formula & space group & system & lab value & method & remark & result \\
\hline
In$_{2}$Hg$_{2}$CuCa & Pmma & - & - & r²SCAN & - & atomic volume 22.5 Å³ per atom \\
WNbSi$_{4}$ & Cmmm & - & - & PBEsol & - & electrical resistivity at 300 K 13.1 uOhm cm \\
Ba2Sr3Zn7 & P-62m & - & - & r²SCAN & the magnetic order is undecided & largest atomic magnetic moment 0.05 Bohr magnetons; J$_{s}$ 0.02 T; absolute DOS spin polarization at E$_{F}$ 27 % \\
Y2PCl2 & R-3m & - & - & r2SCAN+rVV10 & - & net spin moment 0.00 μ_B/atom \\
AlReSi & Cm & - & - & r2SCAN+rVV10 & - & calculated band-gap energy 0.36 eV \\
SrO$_{2}$ & I4/mmm & - & formation enthalpy -633.5 kJ/mol (tetragonal, 298 K) & r²SCAN & - & enthalpy of formation -2.09 eV/atom \\
K$_4$ZnP$_2$ & R$\bar{3}$m, no. 166 & under biaxial strain of +0.5% in the (0001) plane & - & PBEsol & doubtful & static ε$_{r}$ 8.6 \\
SnGe3O8 & Cmmm & neutral Ge vacancy (site 1 of 2), 24-atom cell, from the pure elements & - & PBE & doubtful: it includes the strain energy of another functional's geometry & E$_{f}$ 10.93 eV \\